Q: What does DFT (PBEsol) give for a substitutional Mn impurity at the Ti site (Mn_Ti) in perovskite LaTiO3 (space group Pnma) (1 in 8)?
A: The spin polarization near the Fermi level is -12.12 %, the M_tot per cell is 3.129 μB and the largest local spin magnetic moment μ_spin is 3.873 μB.

Q: What does DFT (LDA) give for rhombohedral GaCoF6 (space group R-3)?
A: The spin polarization near the Fermi level is -99.96 % and the largest local spin magnetic moment μ_spin is 3.050 μB.

Task: estimate the DFT (PBEsol) result for orthorhombic Ru3CoAgAl4 (space group Fmm2) (+1.2% biaxial strain in the (001) plane).
Answer: spin polarization near the Fermi level -31.71 %, largest local spin magnetic moment μ_spin 1.577 μB, strain energy Es 2.354 meV atom⁻¹ and mean biaxial stress (tension positive) 2.254 GPa